Simulation summary

r²SCAN run on V5Si3 (P63/mcm) finished: unit cell volume = 209.9 Å³, number of atoms in the cell = 16, volume per atom = 13.12 Å³
PBEsol run on ZnGaAlO4 (Imma) finished: unit cell volume (28 atoms) = 278.4 Å³, volume per atom = 9.943 Å³
r²SCAN run on Li2PtIrTe4 (P-3m1) finished: volume of the conventional unit cell (Z = 1) = 181.8 Å³, volume per atom = 22.73 Å³
PET-MAD-S 1.6 (machine-learned potential) run on Cd5HgS3Te3 (P3m1, #156) finished: volume of the conventional unit cell (12 atoms) = 361.9 Å³
PBEsol run on BaSc2Ag3 (P4/mmm, #123) finished: conventional cell volume (Z = 1) = 135.9 Å³
PBEsol run on CuAu-I ordered InGaAs2 (P-4m2) finished: volume of the unit cell = 101.6 Å³, number of formula units Z = 1
r²SCAN run on Ti3Ru2CoAl3 (P-62m, #189) finished: unit-cell volume (9 atoms) = 130.7 Å³, volume per atom = 14.52 Å³
r²SCAN run on Nb2SnC (P-3m1, #164) finished: volume of the unit cell (Z = 2) = 136.4 Å³
r²SCAN run on Ca6RhPt (P-31c) finished: volume of the conventional unit cell = 541.9 Å³, number of formula units Z = 2
r²SCAN run on Au3TlIn8 (Pm-3m, #221) finished: unit cell volume = 303.4 Å³, number of formula units Z = 1
PBEsol run on TcRu5B12 (P-62m) finished: unit cell volume (Z = 1) = 157.5 Å³, volume per atom = 8.750 Å³
r²SCAN+rVV10 run on CsYTe4 (P4/nmm, #129) finished: cell volume (Z = 2) = 425.9 Å³, volume per atom = 35.49 Å³
SCAN+rVV10 run on ordered Ba0.5Ca0.5N6 (Pm, #6) finished: conventional cell volume = 198.5 Å³, number of atoms in the cell = 14, volume per atom = 14.18 Å³
MACE-MPA-0+D3(BJ) (machine-learned potential) run on Ba2LaSbO6 (C2/m, #12) finished: unit cell volume = 325.6 Å³, number of formula units Z = 2
PBEsol run on ScBiO2Te (I4mm, #107) finished: volume of the unit cell (Z = 2) = 178.4 Å³, volume per atom = 17.84 Å³
MS-B86bl run on ZrGa2Al (P4/mmm, #123) finished: unit cell volume = 68.39 Å³, number of formula units Z = 1
r²SCAN run on Y2Te4O11 (C2/c, #15) finished: unit cell volume = 989.4 Å³, number of atoms in the cell = 68
rev-vdW-DF2 run on PbSnSSe (P4/mmm, #123) finished: volume of the unit cell = 112.9 Å³, number of atoms in the cell = 4, volume per atom = 28.22 Å³
r²SCAN+U+rVV10 run on NiPuBr6 (C2/m) finished: unit cell volume = 474.7 Å³, number of atoms in the cell = 16
MACE-MPA-0 (machine-learned potential) run on Cd2Ge2Sb3P (C2, #5) finished: volume of the conventional unit cell (16 atoms) = 476.1 Å³
PET-OMat-S (machine-learned potential) run on Al3GaTe4 (I422) finished: volume of the unit cell (16 atoms) = 461.0 Å³
r²SCAN run on Hg6SeSTe4 (C2, #5) finished: volume of the conventional unit cell (24 atoms) = 746.9 Å³
r²SCAN run on Ti3Mo2Cu (P4/mmm, #123) finished: unit cell volume (6 atoms) = 91.92 Å³
PBE run on Hf3CN2 (C2/m, #12) finished: conventional cell volume (Z = 4) = 287.3 Å³